First-principles data

formula	method	remark	result
monoclinic HfZrO4(001) [ferroelectric hafnia (100)]/Ag2BaSnS4(001) heterointerface	r2SCAN+rVV10 with HSE06 band edges	-	band offset VBM(HfZrO4) − VBM(Ag2BaSnS4) -3.11 eV; band offset CBM(HfZrO4) − CBM(Ag2BaSnS4) 1.29 eV
MgSiAs2(110)/CdSiAs2(110) heterointerface	r2SCAN+rVV10 with HSE06 band edges	not checked against measurements	band offset VBM(MgSiAs2) − VBM(CdSiAs2) -0.40 eV; band offset CBM(MgSiAs2) − CBM(CdSiAs2) -0.09 eV
R-3m KErTe2(10-14) on P42/mnm GeO2(100)	r2SCAN+rVV10 with HSE06 band edges	4f levels left out	band offset VBM(KErTe2) − VBM(GeO2) 3.47 eV; band offset CBM(KErTe2) − CBM(GeO2) 1.36 eV
SrY2O4(001)/SiGe(110) heterointerface	r2SCAN+rVV10 with HSE06 band edges	-	band offset VBM(SrY2O4) − VBM(SiGe) -3.90 eV; band offset CBM(SrY2O4) − CBM(SiGe) 0.388 eV
Pm-3m BaZrO3(100) on Fm-3m GeTe(100)	r2SCAN+rVV10 with HSE06 band edges	-	band offset VBM(BaZrO3) − VBM(GeTe) -1.79 eV; band offset CBM(BaZrO3) − CBM(GeTe) 2.61 eV
trigonal La2O3(0001)/Ba2ZnSb2(110) heterointerface	r2SCAN+rVV10 with HSE06 band edges	-	band offset VBM(La2O3) − VBM(Ba2ZnSb2) -3.27 eV; band offset CBM(La2O3) − CBM(Ba2ZnSb2) 1.38 eV
SiO2(101) (P4_12_12)/MoSe2(0001) heterointerface	r2SCAN+rVV10 with HSE06 band edges	-	band offset VBM(SiO2) − VBM(MoSe2) -4.24 eV; band offset CBM(SiO2) − CBM(MoSe2) 1.91 eV
RuSi(100)/SrTe(100) heterointerface	r2SCAN+rVV10 with HSE06 band edges	-	band offset VBM(RuSi) − VBM(SrTe) 0.47 eV; band offset CBM(RuSi) − CBM(SrTe) -1.03 eV
Rb2TeCl6(100)/Ba2ZnBi2(010) heterointerface	r2SCAN+rVV10 with HSE06 band edges	-	band offset VBM(Rb2TeCl6) − VBM(Ba2ZnBi2) -3.36 eV; band offset CBM(Rb2TeCl6) − CBM(Ba2ZnBi2) -0.31 eV
RbHoSe2(10-14)/Cs2PtC2(10-10) heterointerface	r2SCAN+rVV10 with HSE06 band edges	4f levels left out	band offset VBM(RbHoSe2) − VBM(Cs2PtC2) -2.27 eV; band offset CBM(RbHoSe2) − CBM(Cs2PtC2) -1.22 eV
SmSF(001)/InP(100) heterointerface	r2SCAN+rVV10 with HSE06 band edges	4f levels left out	band offset VBM(SmSF) − VBM(InP) -1.83 eV; band offset CBM(SmSF) − CBM(InP) -1.18 eV
MgSiAs2(101)/AgAlSe2(101) heterointerface, coincidence cell 3	r2SCAN+rVV10	this method missed its lab check	band offset VBM(MgSiAs2) − VBM(AgAlSe2) -0.06 eV; band offset CBM(MgSiAs2) − CBM(AgAlSe2) -0.39 eV
Bi2MgO6(110)/Ba3MgNb2O9(11-20) heterointerface	r2SCAN+rVV10 with HSE06 band edges	-	band offset VBM(Bi2MgO6) − VBM(Ba3MgNb2O9) -0.22 eV; band offset CBM(Bi2MgO6) − CBM(Ba3MgNb2O9) -3.41 eV
Si(100)/CaSb2O6(10-12) heterointerface	r2SCAN+rVV10 with HSE06 band edges	-	band offset VBM(Si) − VBM(CaSb2O6) 4.35 eV; band offset CBM(Si) − CBM(CaSb2O6) 0.67 eV
AgInS2(101)/MgGeP2(101) heterointerface	r2SCAN+rVV10	this method missed its lab check	band offset VBM(AgInS2) − VBM(MgGeP2) 0.17 eV; band offset CBM(AgInS2) − CBM(MgGeP2) -0.73 eV
C2/m Al2O3(100) on F-43m BeTe(110)	r2SCAN+rVV10 with HSE06 band edges	-	band offset VBM(Al2O3) − VBM(BeTe) -3.68 eV; band offset CBM(Al2O3) − CBM(BeTe) 0.58 eV
R-3m CdCl2(0001) on P42/mnm MnF2(100)	r2SCAN+rVV10 with HSE06 band edges	-	band offset VBM(CdCl2) − VBM(MnF2) -1.50 eV; band offset CBM(CdCl2) − CBM(MnF2) -1.45 eV
cubic LaAlO3(110)/perovskite CaSnO3(010) heterointerface	r2SCAN+rVV10 with HSE06 band edges	-	band offset VBM(LaAlO3) − VBM(CaSnO3) 0.28 eV; band offset CBM(LaAlO3) − CBM(CaSnO3) 0.94 eV
P42/mnm SnO2(100) on F-43m AlAs(110)	r2SCAN+rVV10 with HSE06 band edges	-	band offset VBM(SnO2) − VBM(AlAs) -2.93 eV; band offset CBM(SnO2) − CBM(AlAs) -2.06 eV
Amm2 BaTiO3(100) on F-43m NbFeSb(110)	r2SCAN+rVV10 with HSE06 band edges	-	band offset VBM(BaTiO3) − VBM(NbFeSb) -2.77 eV; band offset CBM(BaTiO3) − CBM(NbFeSb) -0.51 eV
Ia-3 In2O3(100) on P3221 SiO2(01-11)	r2SCAN+rVV10 with HSE06 band edges	-	band offset VBM(In2O3) − VBM(SiO2) 2.57 eV; band offset CBM(In2O3) − CBM(SiO2) -2.69 eV
P-3m1 SrMg2As2(0001) on Fd-3m La2Zr2O7(110)	r2SCAN+rVV10 with HSE06 band edges	-	band offset VBM(SrMg2As2) − VBM(La2Zr2O7) 3.49 eV; band offset CBM(SrMg2As2) − CBM(La2Zr2O7) -0.199 eV
KI(110)/MoSe2(0001) heterointerface	r2SCAN+rVV10 with HSE06 band edges	-	band offset VBM(KI) − VBM(MoSe2) -0.729 eV; band offset CBM(KI) − CBM(MoSe2) 2.58 eV
P-4m2 Si3Ge(112) [diamond structure (110)] on R-3 CaPdF6(01-12)	r2SCAN+rVV10 with HSE06 band edges	-	band offset VBM(Si3Ge) − VBM(CaPdF6) 3.20 eV; band offset CBM(Si3Ge) − CBM(CaPdF6) -0.41 eV